Calculated properties

A-type La2O3, phosphorus in an interstitial position (P_i)
functional: r2SCAN with HSE06 band edges
transition level above valence band (+5/+3): 2.10 eV
transition level below conduction band (+5/+3): 3.19 eV
transition level above valence band (+3/-1): 3.17 eV
transition level below conduction band (+3/-1): 2.12 eV
transition level above valence band (-1/-3): 3.62 eV
transition level below conduction band (-1/-3): 1.67 eV

BaMgO7Si2Sr (P2_1), aluminum on the silicon site (AlSi), Wyckoff site 2a, x = 0.46, y = 0.2, z = 0.88
functional: r2SCAN with HSE06 band edges
transition level above valence band (0/-1): 2.00 eV
transition level below conduction band (0/-1): 4.30 eV

monoclinic Ga2O3, platinum on the gallium site (PtGa), on the 4i (0.34, 0, 0.19) site
functional: DD-RSH-CAM
remark: further charges may be stable
transition level above valence band (+2/+1): 1.00 eV
transition level below conduction band (+2/+1): 4.73 eV
transition level above valence band (+1/0): 4.28 eV
transition level below conduction band (+1/0): 1.45 eV
transition level above valence band (0/-1): 5.06 eV
transition level below conduction band (0/-1): 0.67 eV

TiSn9O20 (C2/m), Cl on O's site, site 4i at 0.06 0 0.25
functional: r2SCAN with HSE06 band edges
remark: further charges may be stable
transition level above valence band (+1/0): 2.87 eV

BaCuFS (P4/nmm), promethium on the copper site (PmCu)
functional: HSE06
remark: further charges may be stable; 4f levels left out
transition level above valence band (+2/+1): 1.64 eV
transition level below conduction band (+2/+1): 1.12 eV
transition level above valence band (+1/0): 2.12 eV
transition level below conduction band (+1/0): 0.64 eV
transition level above valence band (0/-2): 2.42 eV
transition level below conduction band (0/-2): 0.35 eV

barylite-1O (BaBe2O7Si2), missing barium atom (VBa)
functional: HSE06
remark: further charges may be stable
transition level above valence band (+1/-1): 0.91 eV
transition level below conduction band (+1/-1): 6.72 eV
transition level above valence band (-1/-2): 1.27 eV
transition level below conduction band (-1/-2): 6.36 eV

amorphous HfAl2O5, Si on O's site, mean over sites
functional: r²SCAN
remark: the same calculation in HSE06 failed its lab check; a learned potential made the glass
transition level above valence band (+2/+1): 3.30 eV
transition level above valence band (+1/0): 2.93 eV
transition level above valence band (0/-1): 3.68 eV
transition level above valence band (-1/-2): 3.53 eV
transition level above valence band (+2/0): 3.11 eV
transition level above valence band (0/-2): 3.61 eV

ordered Mg0.2Cd0.8Te (R3m), cadmium interstitial (Cd_i)
functional: HSE06
remark: further charges may be stable
transition level above valence band (+2/+1): 1.47 eV
transition level below conduction band (+2/+1): 0.31 eV
transition level above valence band (+1/0): 1.64 eV
transition level below conduction band (+1/0): 0.14 eV